crystal & symmetry & method & result \\
\hline
Ni5Zn & Cmmm & r2SCAN meta-GGA & unit cell volume 130.1 Å³; number of atoms in the cell 12 \\
rhombohedral PCl17 & R3 & r2SCAN+D4 & unit cell volume (hexagonal axes) 1480 Å³; number of formula units Z 3 \\
monoclinic RbHSe & P2_1/m & PET-MAD-S 1.6 (machine-learned potential) & conventional cell volume 174.7 Å³; number of atoms in the cell 6; volume per atom 29.12 Å³ \\
tetragonal yttrium scandium indium carbide (YSc2InC) & P4/mmm & r2SCAN meta-GGA & unit cell volume 102.6 Å³; number of formula units Z 1 \\
monoclinic hafnium titanium oxide (HfTiO4) & P2_1 & DFT (PBEsol) & unit cell volume (12 atoms) 121.4 Å³ \\
hexagonal molybdenum zinc carbide (Mo2Zn2C) & P6_3/mmc & BEEF-vdW & unit cell volume (Z = 2) 149.6 Å³ \\
trigonal zirconium sulfide (ZrS2) & P-3m1 & vdW-DF-cx & cell volume (Z = 1) 65.80 Å³; volume per atom 21.93 Å³ \\
K2CuAs & Cmcm & HSEsol & unit-cell volume (Z = 4) 436.2 Å³ \\
tetragonal lithium scandium oxide (LiScO2) & I4_1/amd & r2SCAN meta-GGA & cell volume 161.9 Å³; number of formula units Z 4 \\
cubic cadmium mercury telluride (Cd3HgTe4) & Pm-3m & MS-PBEl & conventional cell volume 223.0 Å³; number of formula units Z 1 \\
TiW3Al2C2 & P3m1 & DFT (PBEsol) & unit cell volume (Z = 1) 104.8 Å³ \\
Hg3ZnSTe3 & R3m & PET-OMat-S (machine-learned potential) & unit cell volume (hexagonal axes, 24 atoms) 780.2 Å³; volume per atom 32.51 Å³ \\